Calculated properties

r2SCAN predicts that AlCaGaLa [F4̄3m] has a Ca 3d partial density of states at the Fermi level per eV per Ca atom of 0.48, a La 5d partial density of states at the Fermi level per eV per La atom of 0.72, a La 4f partial density of states at the Fermi level per eV per La atom of 0.15, a Ga 4s partial density of states at the Fermi level per eV per Ga atom of 0.040, a Ga 4p partial density of states at the Fermi level per eV per Ga atom of 0.44 and an Al 3p partial density of states at the Fermi level per eV per Al atom of 0.58. r2SCAN predicts that CoNi₄W [C2/m] has a W 5d partial density of states at the Fermi level per eV per W atom of 0.54, a Co 3d partial density of states at the Fermi level per eV per Co atom of 0.86 and a Ni 3d partial density of states at the Fermi level per eV per Ni atom of 0.49. r2SCAN predicts that CsO₄Pd₂Rb [Amm2] has a Pd 4d partial density of states at the Fermi level per eV per Pd atom of 0.24 and an O 2p partial density of states at the Fermi level per eV per O atom of 0.17. r2SCAN+rVV10 predicts that La₄Ni₃Sb₈ [I4̄2m] has a La 5d partial density of states at the Fermi level per eV per La atom of 0.44, a La 4f partial density of states at the Fermi level per eV per La atom of 0.10, a Ni 3d partial density of states at the Fermi level per eV per Ni atom of 0.73, a Sb 5s partial density of states at the Fermi level per eV per Sb atom of 0.027 and a Sb 5p partial density of states at the Fermi level per eV per Sb atom of 0.38. r2SCAN gives NbPt₂Rh₆ [C2/m] a Nb 4d partial density of states at the Fermi level per eV per Nb atom of 0.37, a Rh 4d partial density of states at the Fermi level per eV per Rh atom of 1.10 and a Pt 5d partial density of states at the Fermi level per eV per Pt atom of 0.78. r2SCAN predicts that La2PdAl [P4/mmm] has a La 5d partial density of states at the Fermi level per eV per La atom of 0.54, a La 4f partial density of states at the Fermi level per eV per La atom of 0.070, a Pd 4d partial density of states at the Fermi level per eV per Pd atom of 0.14 and an Al 3p partial density of states at the Fermi level per eV per Al atom of 0.36. r2SCAN+rVV10 predicts that Cu₂S₅Sb₂ [C2/m] has a Cu 3d partial density of states at the Fermi level per eV per Cu atom of 0.68, a Sb 5s partial density of states at the Fermi level per eV per Sb atom of 0.097, a Sb 5p partial density of states at the Fermi level per eV per Sb atom of 0.11 and a S 3p partial density of states at the Fermi level per eV per S atom of 0.61. r2SCAN predicts that MnNi₆W [P4/mmm] has a W 5d partial density of states at the Fermi level per eV per W atom of 0.63, a Mn 3d partial density of states at the Fermi level per eV per Mn atom of 0.054 and a Ni 3d partial density of states at the Fermi level per eV per Ni atom of 0.18. r2SCAN gives Co₃Y [Cmcm] an Y 4d partial density of states at the Fermi level per eV per Y atom of 0.41 and a Co 3d partial density of states at the Fermi level per eV per Co atom of 0.58. r2SCAN predicts that NiSnSr [C2/m] has a Sr 4d partial density of states at the Fermi level per eV per Sr atom of 0.40, a Ni 3d partial density of states at the Fermi level per eV per Ni atom of 0.64, a Sn 5s partial density of states at the Fermi level per eV per Sn atom of 0.044 and a Sn 5p partial density of states at the Fermi level per eV per Sn atom of 0.53. r2SCAN predicts that Ag5Au6Ga [Immm] has an Ag 4d partial density of states at the Fermi level per eV per Ag atom of 0.047, an Au 5d partial density of states at the Fermi level per eV per Au atom of 0.088, a Ga 4s partial density of states at the Fermi level per eV per Ga atom of 0.14 and a Ga 4p partial density of states at the Fermi level per eV per Ga atom of 0.51. r2SCAN+rVV10 gives Sb₄Te₇Y [P3̄m1] an Y 4d partial density of states at the Fermi level per eV per Y atom of 0.68, a Sb 5s partial density of states at the Fermi level per eV per Sb atom of 0.012, a Sb 5p partial density of states at the Fermi level per eV per Sb atom of 0.55, a Te 5s partial density of states at the Fermi level per eV per Te atom of 0.035 and a Te 5p partial density of states at the Fermi level per eV per Te atom of 0.13. r2SCAN+U gives Cs3NaPu2I9 [C2/m] a Pu 6d partial density of states at the Fermi level per eV per Pu atom of 0.028, a Pu 5f partial density of states at the Fermi level per eV per Pu atom of 3.94 and an I 5p partial density of states at the Fermi level per eV per I atom of 0.039. r2SCAN gives V3MoRu2 [P4/mmm] a V 3d partial density of states at the Fermi level per eV per V atom of 0.97, a Mo 4d partial density of states at the Fermi level per eV per Mo atom of 0.18 and a Ru 4d partial density of states at the Fermi level per eV per Ru atom of 0.46. r2SCAN gives La2IrAu [P21/m] a La 5d partial density of states at the Fermi level per eV per La atom of 0.84, a La 4f partial density of states at the Fermi level per eV per La atom of 0.077, an Ir 5d partial density of states at the Fermi level per eV per Ir atom of 0.18 and an Au 5d partial density of states at the Fermi level per eV per Au atom of 0.052. r2SCAN gives Pt7CuBi2Sb2 [I4/mmm] a Pt 5d partial density of states at the Fermi level per eV per Pt atom of 0.49, a Cu 3d partial density of states at the Fermi level per eV per Cu atom of 0.48, a Bi 6s partial density of states at the Fermi level per eV per Bi atom of 0.051, a Bi 6p partial density of states at the Fermi level per eV per Bi atom of 0.43, a Sb 5s partial density of states at the Fermi level per eV per Sb atom of 0.048 and a Sb 5p partial density of states at the Fermi level per eV per Sb atom of 0.55. r2SCAN predicts that BaCuN₄Pu₂ [Cmcm] has a Ba 5d partial density of states at the Fermi level per eV per Ba atom of 0.039, a Cu 3d partial density of states at the Fermi level per eV per Cu atom of 0.038, a Pu 6d partial density of states at the Fermi level per eV per Pu atom of 0.028, a Pu 5f partial density of states at the Fermi level per eV per Pu atom of 0.54 and a N 2p partial density of states at the Fermi level per eV per N atom of 0.054. r2SCAN gives Co₆Fe₅Ir [Cmmm] a Fe 3d partial density of states at the Fermi level per eV per Fe atom of 0.45, a Co 3d partial density of states at the Fermi level per eV per Co atom of 0.37 and an Ir 5d partial density of states at the Fermi level per eV per Ir atom of 0.96. r2SCAN predicts that CaMg2 [I4/mmm] has a Ca 3d partial density of states at the Fermi level per eV per Ca atom of 0.61. r2SCAN gives AuPd₂Y [P4/mmm] an Y 4d partial density of states at the Fermi level per eV per Y atom of 0.12, a Pd 4d partial density of states at the Fermi level per eV per Pd atom of 0.084 and an Au 5d partial density of states at the Fermi level per eV per Au atom of 0.039. r2SCAN gives AuMg₅Zn₄ [P4/mmm] an Au 5d partial density of states at the Fermi level per eV per Au atom of 0.042 and a Zn 3d partial density of states at the Fermi level per eV per Zn atom of 0.004. r2SCAN predicts that Cu₂Ge₃La₂ [Cmcm] has a La 5d partial density of states at the Fermi level per eV per La atom of 0.30, a La 4f partial density of states at the Fermi level per eV per La atom of 0.061, a Cu 3d partial density of states at the Fermi level per eV per Cu atom of 0.054, a Ge 4s partial density of states at the Fermi level per eV per Ge atom of 0.011 and a Ge 4p partial density of states at the Fermi level per eV per Ge atom of 0.14. r2SCAN predicts that TiPdAuAl [F-43m] has a Ti 3d partial density of states at the Fermi level per eV per Ti atom of 1.32, a Pd 4d partial density of states at the Fermi level per eV per Pd atom of 0.25, an Au 5d partial density of states at the Fermi level per eV per Au atom of 0.15 and an Al 3p partial density of states at the Fermi level per eV per Al atom of 0.31. r2SCAN predicts that CoKOsP₂ [I4̄m2] has a Co 3d partial density of states at the Fermi level per eV per Co atom of 0.68, an Os 5d partial density of states at the Fermi level per eV per Os atom of 0.39 and a P 3p partial density of states at the Fermi level per eV per P atom of 0.21.